Calculated properties

r²SCAN+rVV10 predicts that tetragonal PbYGaCl6 in P4_2nm has a mean electron mass of 1.00 m_e. r²SCAN+rVV10 gives Cs3SbSe3 in P213 a mean electron mass of 8.90 m_e. DFT (r2SCAN) gives orthorhombic Sn2Sb2O4ICl in Amm2 (remark: doubtful: the result may have an error that comes from the set-up or the analysis) a mean electron mass of 0.39 m_e. r²SCAN+rVV10 predicts that orthorhombic RuC4O4 in Ibam has a mean electron mass of 2.30 m_e.